| compound | space group | method | remark | static ε_r |
|---|---|---|---|---|
| InGaAl3N5 | R3m | PBEsol | doubtful | 10 |